Calculated properties

According to r2SCAN+U+rVV10, the potassium titanium chloride KTiCl3 [P1, no. 1] has an elastic stiffness constant C24 of 0.6 GPa, an elastic stiffness constant C25 of -0.2 GPa, an elastic stiffness constant C26 of 0.0 GPa, an elastic stiffness constant C34 of -1.0 GPa, an elastic stiffness constant C35 of 0.1 GPa and an elastic stiffness constant C36 of 0.0 GPa.
At the DFT (r2SCAN) level, pyrochlore iridate Ir2Lu2O7 shows an elastic stiffness constant C11 of 362 GPa, an elastic stiffness constant C12 of 157 GPa and an elastic stiffness constant C44 of 93.7 GPa.
At the DFT (r2SCAN) level, Sc6AsP5 [C2/m] shows an elastic stiffness constant C44 of 80.0 GPa, an elastic stiffness constant C55 of 79.6 GPa, an elastic stiffness constant C66 of 67.5 GPa, an elastic stiffness constant C15 of -17.2 GPa, an elastic stiffness constant C25 of 17.5 GPa and an elastic stiffness constant C35 of 0.2 GPa.
According to DFT (r2SCAN), Ca8AgN4 [I4/m] has an elastic stiffness constant C11 of 65.8 GPa, an elastic stiffness constant C12 of 45.5 GPa, an elastic stiffness constant C13 of 28.6 GPa, an elastic stiffness constant C33 of 115 GPa, an elastic stiffness constant C44 of 26.4 GPa and an elastic stiffness constant C66 of 30.8 GPa.
According to DFT (r2SCAN), the tantalum antimonide Ta5Sb [Cmmm, no. 65] (remark: elastically unstable) has an elastic stiffness constant C11 of 301 GPa, an elastic stiffness constant C12 of 136 GPa, an elastic stiffness constant C13 of 149 GPa, an elastic stiffness constant C22 of 316 GPa, an elastic stiffness constant C23 of 162 GPa and an elastic stiffness constant C33 of 268 GPa.
At the r2SCAN+rVV10 level, C14H8N2S2 [P21/c, no. 14] shows an elastic stiffness constant C11 of 15.7 GPa, an elastic stiffness constant C12 of 13.3 GPa, an elastic stiffness constant C13 of 8.5 GPa, an elastic stiffness constant C22 of 22.4 GPa, an elastic stiffness constant C23 of 9.6 GPa and an elastic stiffness constant C33 of 24.0 GPa.
According to DFT (r2SCAN), CdSeO4·H2O [P21/c, no. 14] has an elastic stiffness constant C11 of 59.0 GPa, an elastic stiffness constant C12 of 20.5 GPa, an elastic stiffness constant C13 of 28.5 GPa, an elastic stiffness constant C22 of 73.6 GPa, an elastic stiffness constant C23 of 35.1 GPa and an elastic stiffness constant C33 of 62.5 GPa.
According to DFT (r2SCAN), intermetallic Sr2Rh3PtGa4 [P-4m2, no. 115] has an elastic stiffness constant C11 of 155 GPa, an elastic stiffness constant C12 of 70.5 GPa, an elastic stiffness constant C13 of 93.3 GPa, an elastic stiffness constant C33 of 148 GPa, an elastic stiffness constant C44 of 37.2 GPa and an elastic stiffness constant C66 of 35.7 GPa.
At the DFT (r2SCAN) level, Ca2MgRuO6 [C2/m] shows an elastic stiffness constant C44 of 41.0 GPa, an elastic stiffness constant C55 of 78.1 GPa, an elastic stiffness constant C66 of 41.8 GPa, an elastic stiffness constant C15 of -5.2 GPa, an elastic stiffness constant C25 of -5.5 GPa and an elastic stiffness constant C35 of -23.1 GPa.
At the DFT (r2SCAN) level, the copper manganese sulfide Cu3Mn4S8 [Cm, no. 8] shows an elastic stiffness constant C11 of 105 GPa, an elastic stiffness constant C12 of 44.3 GPa, an elastic stiffness constant C13 of 48.9 GPa, an elastic stiffness constant C22 of 136 GPa, an elastic stiffness constant C23 of 42.8 GPa and an elastic stiffness constant C33 of 117 GPa.
At the DFT (r2SCAN) level, Nb2Ni7 [C2/m] shows an elastic stiffness constant C44 of 115 GPa, an elastic stiffness constant C55 of 42.7 GPa, an elastic stiffness constant C66 of 117 GPa, an elastic stiffness constant C15 of -24.3 GPa, an elastic stiffness constant C25 of 35.2 GPa and an elastic stiffness constant C35 of -2.6 GPa.
According to DFT (r2SCAN), BaYPd4In2 [P-6m2] has an elastic stiffness constant C11 of 131 GPa, an elastic stiffness constant C12 of 69.7 GPa, an elastic stiffness constant C13 of 40.9 GPa, an elastic stiffness constant C33 of 87.3 GPa and an elastic stiffness constant C44 of 19.7 GPa.
According to DFT (r2SCAN), the platinum tin silicide PtSnSi [R-3m, no. 166] has an elastic stiffness constant C11 of 119 GPa, an elastic stiffness constant C12 of 73.9 GPa, an elastic stiffness constant C13 of 69.4 GPa, an elastic stiffness constant C33 of 124 GPa, an elastic stiffness constant C44 of 36.6 GPa and an elastic stiffness constant C14 of 12.3 GPa.
At the DFT (r2SCAN) level, Cu5O2(AsO4)2 [P-1] shows an elastic stiffness constant C45 of -6.7 GPa, an elastic stiffness constant C46 of -8.4 GPa and an elastic stiffness constant C56 of 5.6 GPa.
According to DFT (r2SCAN), B2CdCu2O6 [P21/c, no. 14] has an elastic stiffness constant C46 of 29.0 GPa.
At the DFT (r2SCAN) level, C6CoN6NaRb2 [P21/c, no. 14] shows an elastic stiffness constant C44 of 8.2 GPa, an elastic stiffness constant C55 of 5.7 GPa, an elastic stiffness constant C66 of 11.1 GPa, an elastic stiffness constant C15 of -0.1 GPa, an elastic stiffness constant C25 of 0.9 GPa and an elastic stiffness constant C35 of 0.1 GPa.